Within DFT-PBEsol, Ti$_2$ZrHfN$_2$ (Pm) is found to have a unit cell volume of 82.39 Å³ and a number of atoms in the cell of 6.
Within DFT-r2SCAN, Al$_4$Ni$_4$GeSi (P3m1) is found to have a unit cell volume of 131.6 Å³ and a number of formula units Z of 1.
Within SevenNet-0 (machine-learned potential), NbCuO$_3$ (R-3c) is found to have a unit cell volume (hexagonal axes, 30 atoms) of 343.8 Å³ and a volume per atom of 11.46 Å³.
Mo$_3$SnSSe$_7$ (P3m1) was studied in GFN1-xTB (tight binding) (remark: doubtful: it relaxed to a cell whose proportions differ from the given one's by over 8%), where its unit cell volume (12 atoms) equals 235.6 Å³.
Within PET-OMat-S (machine-learned potential), PdCo$_3$Si$_4$ (R3) is found to have a unit cell volume (hexagonal axes) of 280.5 Å³ and a number of atoms in the cell of 24.
Within WC, La$_2$BaO$_2$ (I4/mmm) (remark: doubtful: it relaxed to a cell whose proportions differ from the given one's by over 8%) is found to have a unit cell volume (10 atoms) of 310.9 Å³ and a volume per atom of 31.09 Å³.
Within DFT-r2SCAN, MgNaRb$_3$TeO$_6$ (C2) is found to have a unit cell volume (Z = 2) of 355.0 Å³ and a volume per atom of 14.79 Å³.
ZnAl$_2$S$_4$ (zinc thioaluminate) (Cc) was studied in DFT-r2SCAN, where its unit cell volume equals 713.7 Å³ and its number of formula units Z equals 4.
Within DFT-PBEsol, Sn$_6$SSe$_2$Te$_3$ (C2/m) is found to have a unit cell volume of 675.1 Å³ and a number of formula units Z of 2.
Ga$_3$PdIr$_2$ (P4/mmm) was studied in r2SCAN+D3(BJ)+SOC, where its unit cell volume equals 83.53 Å³, its number of atoms in the cell equals 6 and its volume per atom equals 13.92 Å³.
Na$_2$BrI (R-3m) was studied in DFT-PBEsol, where its unit cell volume (hexagonal axes) equals 350.5 Å³ and its number of atoms in the cell equals 12.
Sn$_2$Ta (I4/mcm) was studied in DFT-r2SCAN, where its unit cell volume (12 atoms) equals 267.6 Å³.
Within DFT-r2SCAN, Pb$_2$K$_6$O$_5$ (P-1) is found to have a unit cell volume (26 atoms) of 591.8 Å³.
Within PET-OMat-S (machine-learned potential), AgRhMg$_6$ (I4/mmm) is found to have a unit cell volume (16 atoms) of 311.5 Å³.
Ni$_6$Hf$_4$CdMg$_3$ (Pm) was studied in PET-OMat-S (machine-learned potential), where its unit cell volume equals 233.6 Å³ and its number of atoms in the cell equals 14.
Hf$_3$Ba$_4$Te$_{10}$ (I4/mmm) was studied in DFT-r2SCAN, where its unit cell volume equals 1249 Å³ and its number of formula units Z equals 2.